## trigonal SrCd₂Sb₂ in P3̄m1, #164
r2SCAN and r2SCAN+rVV10 results
ion-clamped dielectric constant: 13.0
ionic part of the relative permittivity: 7.38
optical refractive index: 3.60
Δn: 0.336
reflectivity below the band gap: 0.320
α_el: 28.8 Å³ per formula unit

## rhombohedral Ba₆N₂Te₃ in R3̄c, #167
r2SCAN and r2SCAN+rVV10 results
ion-clamped dielectric constant: 6.22
ionic part of the relative permittivity: 13.9
optical refractive index: 2.49
Δn: 0.025
reflectivity below the band gap: 0.183
α_el: 56.3 Å³ per formula unit

## monoclinic Na(C₂H₅O₂N)(NO₃) in Cc, #9
r2SCAN results
ion-clamped dielectric constant: 2.27
ionic part of the relative permittivity: 3.53
optical refractive index: 1.51
Δn: 0.139
reflectivity below the band gap: 0.041
α_el: 10.5 Å³ per formula unit

## monoclinic K₃VO₂(SO₄)₂ in P2₁, #4
HSE06 results
ion-clamped dielectric constant: 2.28
optical refractive index: 1.51
Δn: 0.039
reflectivity below the band gap: 0.041
α_el: 18.4 Å³ per formula unit

## rhombohedral Ca₂YBiO₆ in R3, #146
HSE06 results
ion-clamped dielectric constant: 3.87
optical refractive index: 1.97
Δn: 0.027
reflectivity below the band gap: 0.106
α_el: 16.6 Å³ per formula unit

## CrCl3 in C2/m
HSE06 results
ion-clamped dielectric constant: 3.70
optical refractive index: 1.92
Δn: 0.235
reflectivity below the band gap: 0.100
α_el: 10.1 Å³ per formula unit
expt.: refractive index 2 (at 589 nm, only one index listed)

## LaAgSnTe3 in P21/m
r2SCAN and r2SCAN+rVV10 results
ion-clamped dielectric constant: 12.6
ionic part of the relative permittivity: 16.8
optical refractive index: 3.55
Δn: 0.187
reflectivity below the band gap: 0.314
α_el: 35.8 Å³ per formula unit

## La4N2SeS2 in C2/m
r2SCAN and r2SCAN+rVV10 results
ion-clamped dielectric constant: 6.40
ionic part of the relative permittivity: 13.2
optical refractive index: 2.53
Δn: 0.150
reflectivity below the band gap: 0.188
α_el: 34.3 Å³ per formula unit

## calcite-type AlBO3 in R-3c
r2SCAN results
ion-clamped dielectric constant: 3.04
min. optical phonon freq. (Γ point): 323 cm^-1
top of the phonon spectrum at Γ with the LO–TO correction applied: 1455 cm^-1

## monoclinic Ga₅Al₅Sb₈As₂ in P2, #3
r2SCANh results
ion-clamped dielectric constant: 11.14
min. optical phonon freq. (Γ point): 64 cm^-1
top of the phonon spectrum at Γ with the LO–TO correction applied: 349 cm^-1

## tetragonal TaAs₄O₈F in P4mm, #99
HSE06 results
ion-clamped dielectric constant: 3.13
min. optical phonon freq. (Γ point): 11 cm^-1

## SrBiO2(NO3) in Cm
r2SCAN results
ion-clamped dielectric constant: 3.43
ionic part of the relative permittivity: 6.37
optical refractive index: 1.85
Δn: 0.135
reflectivity below the band gap: 0.089
α_el: 12.8 Å³ per formula unit

## tetragonal Ti₂Pt₂InSb in I4̄2d, #122
HSE06 results
ion-clamped dielectric constant: 17.5
optical refractive index: 4.18
Δn: 0.003
reflectivity below the band gap: 0.377
α_el: 24.0 Å³ per formula unit

## monoclinic Bi₂ScAlO₆ in P2₁/c, #14
r2SCAN results
ion-clamped dielectric constant: 6.14
optical refractive index: 2.48
Δn: 0.058
reflectivity below the band gap: 0.181
α_el: 18.0 Å³ per formula unit
highest polar LO phonon frequency: 637 cm^-1

## marcasite FeTe2 in Pnnm
r2SCAN results
ion-clamped dielectric constant: 20.0
ionic part of the relative permittivity: 6.91
optical refractive index: 4.47
Δn: 0.597
reflectivity below the band gap: 0.403
α_el: 13.1 Å³ per formula unit

## monoclinic Lu(OH)₂Cl in P2₁/m, #11
r2SCAN and r2SCAN+rVV10 results
ion-clamped dielectric constant: 3.37
ionic part of the relative permittivity: 5.86
optical refractive index: 1.83
Δn: 0.076
reflectivity below the band gap: 0.087
α_el: 7.10 Å³ per formula unit

## rhombohedral Rb₃KBa₄Ti₄Nb₄O₂₄ in R3m, #160
r2SCAN results
ion-clamped dielectric constant: 5.02
min. optical phonon freq. (Γ point): 94 cm^-1
top of the phonon spectrum at Γ with the LO–TO correction applied: 829 cm^-1
mean infrared-active phonon frequency: 232 cm^-1

## HfI4 in C2/c
HSE06 results
ion-clamped dielectric constant: 4.57
optical refractive index: 2.14
Δn: 0.113
reflectivity below the band gap: 0.132
α_el: 26.2 Å³ per formula unit

## Li2BeSiO4 in C2221
HSE06 results
ion-clamped dielectric constant: 2.59
optical refractive index: 1.61
Δn: 0.020
reflectivity below the band gap: 0.055
α_el: 5.95 Å³ per formula unit
expt.: Li2BeSiO4 (liberite, Pc): refractive index 1.638 (at 589 nm, greatest principal value)

## monoclinic CaScAlSiO₆ in C2, #5
r2SCAN results
ion-clamped dielectric constant: 3.17
ionic part of the relative permittivity: 6.51
optical refractive index: 1.78
Δn: 0.021
reflectivity below the band gap: 0.079
α_el: 11.7 Å³ per formula unit

## marcasite-type RuP₂
HSE06 results
ion-clamped dielectric constant: 15.1
optical refractive index: 3.88
Δn: 0.292
reflectivity below the band gap: 0.349
α_el: 8.61 Å³ per formula unit

## monoclinic KCo₂F₆ in C2/m, #12
r2SCAN+U shifted to the HSE06 gap results
ion-clamped dielectric constant: 6.94
refractive index at 589 nm: 1.38
long-wavelength birefringence: 2.477
birefringence (λ = 589 nm): 0.666
energy at which direct absorption first reaches 1 per micrometre: 0.56 eV

## Ag2WSe4 in I-42m
HSE06 results
ion-clamped dielectric constant: 6.42
optical refractive index: 2.53
Δn: 0.139
reflectivity below the band gap: 0.188
α_el: 28.6 Å³ per formula unit

## monoclinic Ca₆Co₃FeO₁₂ in C2, #5
r2SCAN+U and HSE06 results
ion-clamped dielectric constant: 4.53
optical refractive index: 2.13
Δn: 0.327
reflectivity below the band gap: 0.130
α_el: 31.8 Å³ per formula unit
highest polar LO phonon frequency: 676 cm^-1